DFT results

With r2SCAN, we obtain for the hydrogen interstitial in L12 Al$_{3}$Sc an E$_{bind}$ (single H interstitial) of -0.73 eV, a V(host + one H atom) − V(host) of 3.5 Å3 and a change in total magnetic moment of the cell on adding one H atom of 0.00 Bohr magnetons. With r2SCAN, we obtain for interstitial H in NbSiP (space group P4/nmm) an E$_{bind}$ (single H interstitial) of -1.26 eV, a V(host + one H atom) − V(host) of 5.6 Å3 and a change in total magnetic moment of the cell on adding one H atom of 0.00 Bohr magnetons. With r2SCAN, we obtain for the hydrogen interstitial in C54-Si$_{2}$Ti an E$_{bind}$ (single H interstitial) of -0.56 eV, a V(host + one H atom) − V(host) of 2.2 Å3 and a change in total magnetic moment of the cell on adding one H atom of 0.00 Bohr magnetons.